Formula & Symmetry & Method & Result \\
\hline
Au$_4$LaBa & I$\bar{4}$m2 & DFT (r2SCAN) & ρ × λ (worst axis) 23.3 ×10⁻¹⁶ Ω m² \\
AlMoHf & Amm2 & DFT (r2SCAN) & ρ × λ (worst axis) 21.5 ×10⁻¹⁶ Ω m² \\
AuCaSrSi$_3$ & Fmmm & DFT (r2SCAN) & ρ × λ (worst axis) 121 ×10⁻¹⁶ Ω m² \\
WTa & Cm & DFT (r2SCAN) & ρ × λ (worst axis) 12.5 ×10⁻¹⁶ Ω m² \\
In$_5$IrSr & P4/mmm & DFT (r2SCAN) & ρ × λ (worst axis) 25.7 ×10⁻¹⁶ Ω m² \\
CuRhTi$_4$ & P4/mmm & DFT (r2SCAN) & ρ × λ (worst axis) 44.1 ×10⁻¹⁶ Ω m² \\
AuY$_6$Te$_3$S$_2$ & C2/m & r²SCAN+rVV10 & ρ × λ (worst axis) 35.4 ×10⁻¹⁶ Ω m² \\
LaYAlGe & Amm2 & DFT (r2SCAN) & ρ × λ (worst axis) 41.6 ×10⁻¹⁶ Ω m²; spin polarisation of the current 38 % \\
Ir$_2$YSi$_4$ & Pnma & DFT (r2SCAN) & ρ × λ (worst axis) 90.7 ×10⁻¹⁶ Ω m² \\
FeCoS$_4$ & P2$_1$/c & DFT (r2SCAN) & ρ × λ (worst axis) 101 ×10⁻¹⁶ Ω m²; spin polarisation of the current 100 % \\
Ca3ZnIn12 & P4/mmm & DFT (r2SCAN) & ρ × λ (worst axis) 22.0 ×10⁻¹⁶ Ω m² \\
In$_8$IrYb$_2$ & P4/mmm & DFT (r2SCAN) & ρ × λ (worst axis) 29.7 ×10⁻¹⁶ Ω m² \\
PbZn$_2$As$_2$ & P$\bar{3}$m1 & DFT (r2SCAN) & ρ × λ (worst axis) 192 ×10⁻¹⁶ Ω m² \\
Nb2Cr3Ir & P63/mmc & DFT (r2SCAN) & ρ × λ (worst axis) 33.3 ×10⁻¹⁶ Ω m² \\
Ru$_3$Fe & Pmm2 & DFT (r2SCAN) & ρ × λ (worst axis) 12.4 ×10⁻¹⁶ Ω m² \\
ordered ScAs$_{0.2}$P$_{0.8}$ & I4/m & DFT (r2SCAN) & ρ × λ (worst axis) 51.0 ×10⁻¹⁶ Ω m² \\